First-principles data

* hexagonal Ir3MnY2 [P63/mmc, #194]: DFT (r2SCAN) formation energy relative to the convex hull 18 meV atom⁻¹, cohesive energy (E_coh) 6.28 eV/atom, total density of states (TDOS) at EF 0.65 per eV per atom, bare electronic specific heat coefficient γ 9.12 mJ/(mol K²), density ρ 12.59 g/cm3, ΔEf with SOC -0.811 eV/atom
* cubic Cr4SiS8 [F-43m, #216]: r2SCAN+U, quasi-harmonic to first order, at constant pressure, with the electrons' part, if any heat capacity at constant pressure at 300 K (r2SCAN+U) 283 J/(mol K)
* wurtzite ZnSe, at 2 GPa: PET-OMAD-S (machine-learned potential) entropy S at T = 298.15 K 71.88 J/(mol K); vs measured: ZnSe (F-43m) at ambient pressure: standard entropy = 16.8 cal/(mol K) (298 K)
* tetragonal Co2Si3 [P-4c2, #116]: DFT (r2SCAN) formation energy relative to the convex hull 264 meV atom⁻¹, cohesive energy (E_coh) 4.86 eV/atom, total density of states (TDOS) at EF 0.50 per eV per atom, bare electronic specific heat coefficient γ 5.90 mJ/(mol K²), density ρ 5.63 g/cm3
* hexagonal SnNiZr [P63mc, #186]: PBEsol+DMFT γ 1.782 mJ/(mol K²)
* Ni3Sn2 with Pt on 6 of 12 Ni sites and Bi on 3 of 8 Sn sites: DFT (r2SCAN) (remark: it fails the test of stability) volumetric change from elements to compound -13.3 %, ΔHf -0.261 eV/atom, energy above the convex hull of competing phases 0.11 eV/atom
* Ag2MnSbSe4 [Pmn21]: r2SCAN+rVV10 formation energy relative to the convex hull 106 meV atom⁻¹, cohesive energy (E_coh) 3.20 eV/atom, total density of states (TDOS) at EF 0.16 per eV per atom, bare electronic specific heat coefficient γ 2.96 mJ/(mol K²), density ρ 5.45 g/cm3, ΔEf with SOC -0.274 eV/atom
* TaV6Al [Amm2]: DFT (r2SCAN) formation energy relative to the convex hull 109 meV atom⁻¹, cohesive energy (E_coh) 5.03 eV/atom, total density of states (TDOS) at EF 1.05 per eV per atom, bare electronic specific heat coefficient γ 19.76 mJ/(mol K²), density ρ 7.51 g/cm3, ΔEf with SOC -0.083 eV/atom
* orthorhombic Sn6In2Sr [Cmmm, #65]: DFT (r2SCAN) formation energy relative to the convex hull 167 meV atom⁻¹, cohesive energy (E_coh) 2.95 eV/atom, total density of states (TDOS) at EF 0.40 per eV per atom, bare electronic specific heat coefficient γ 8.55 mJ/(mol K²), density ρ 6.68 g/cm3, ΔEf with SOC -0.047 eV/atom
* monoclinic ordered Hf0.5Ti0.5Au3 [C2/m, #12]: DFT (r2SCAN) formation energy relative to the convex hull 78 meV atom⁻¹, cohesive energy (E_coh) 4.32 eV/atom, total density of states (TDOS) at EF 0.44 per eV per atom, bare electronic specific heat coefficient γ 4.16 mJ/(mol K²), density ρ 16.66 g/cm3, ΔEf with SOC -0.404 eV/atom
* tetragonal SnPd5Ge [P4/mmm, #123]: PBEsol+DMFT γ 3.066 mJ/(mol K²)
* zinc-blende BePo: r2SCAN, quasi-harmonic to first order, at constant pressure, with the electrons' part, if any constant-pressure heat capacity Cp at 300 K computed with the r2SCAN functional 43.2 J/(mol K)
* InGaV2O6 [C2/m]: PET-OMat, harmonic, at constant volume, on a structure that the potential relaxed and DFT didn't harmonic heat capacity at 298 K by a learned potential 191 J/(mol K)
* cubic CdTeSe [P213, #198], element: Te: r2SCAN+rVV10, harmonic band-edge frequency ratio f_upper/f_lower of the first phononic bandgap calculated with r2SCAN (1 if no gap exists) 1.49, DFT-r2SCAN zero point energy 19.9 meV atom⁻¹, lattice vibrational entropy (r2SCAN, T = 298 K) 136.2 J/(mol K), Te phonon band center from r2SCAN 105 cm-1, tellurium mean force constant ⟨F⟩ calculated with r2SCAN 105 N/m, r2SCAN rms vibrational amplitude of Te per Cartesian direction at 0 K 0.0407 Å
* monoclinic ordered NiSb1.5As0.5 [Pm, #6]: DFT (r2SCAN) formation energy relative to the convex hull 21 meV atom⁻¹, cohesive energy (E_coh) 3.50 eV/atom, total density of states (TDOS) at EF 0.40 per eV per atom, bare electronic specific heat coefficient γ 2.79 mJ/(mol K²), density ρ 7.76 g/cm3, ΔEf with SOC -0.191 eV/atom
* tetragonal GaCuSrSi2 [I-4m2, #119]: DFT (r2SCAN) formation energy relative to the convex hull 50 meV atom⁻¹, cohesive energy (E_coh) 3.92 eV/atom, total density of states (TDOS) at EF 0.16 per eV per atom, bare electronic specific heat coefficient γ 1.85 mJ/(mol K²), density ρ 4.99 g/cm3
* tetragonal SnNiRhLaSb [P4/nmm, #129], biaxially strained by -3% in the (100) plane, cell otherwise fixed: PBEsol+DMFT γ 6.445 mJ/(mol K²)
* cubic AgZr3 [Fm-3m, #225]: a learned potential, harmonic, on a structure that the potential relaxed and DFT didn't MLIP ratio of the top to the bottom of the first phonon gap (1 if gapless) 1, vibrational zero-point energy calculated with a machine learning force field 22.0 meV atom⁻¹, MLIP vibrational entropy S_vib at 298 K 164.0 J/(mol K)
* LaHfFe10 [Pmmm]: DFT (r2SCAN) formation energy relative to the convex hull 135 meV atom⁻¹, cohesive energy (E_coh) 4.68 eV/atom, total density of states (TDOS) at EF 0.65 per eV per atom, bare electronic specific heat coefficient γ 18.4 mJ/(mol K²), density ρ 8.27 g/cm3, ΔEf with SOC 0.067 eV/atom
* tetragonal Nb3Si [I-4, #82]: DFT (r2SCAN) S_vib(50 K) 8.0 J/(mol K), S_vib(100 K) 33.2 J/(mol K), S_vib(200 K) 80.4 J/(mol K), S_vib(298 K) 114.8 J/(mol K), S_vib(600 K) 180.8 J/(mol K), S_vib(1000 K) 231.2 J/(mol K)
* Hf4GaAlC2 [P-6m2]: DFT (r2SCAN) formation energy relative to the convex hull 27 meV atom⁻¹, cohesive energy (E_coh) 6.70 eV/atom, total density of states (TDOS) at EF 0.27 per eV per atom, bare electronic specific heat coefficient γ 5.12 mJ/(mol K²), density ρ 10.58 g/cm3, ΔEf with SOC -0.810 eV/atom
* SrRh2O4 [Pnma]: a learned potential, quasi-harmonic to first order, at constant pressure, without any electrons' part, on a structure that the potential relaxed and DFT didn't Cp at 300 K (MLIP) 131.6 J/(mol K)
* amorphous B60Al40 oxide: r2SCAN+rVV10 (remark: a learned potential made the glass) lattice vibrational entropy at 300 K 1.56 k_B per atom, zero-point energy 115 meV atom⁻¹
* hexagonal Zn2Pt3Y [P63/mmc, #194]: DFT (r2SCAN) formation energy relative to the convex hull 15 meV atom⁻¹, cohesive energy (E_coh) 4.92 eV/atom, total density of states (TDOS) at EF 0.39 per eV per atom, bare electronic specific heat coefficient γ 5.52 mJ/(mol K²), density ρ 13.19 g/cm3, ΔEf with SOC -0.869 eV/atom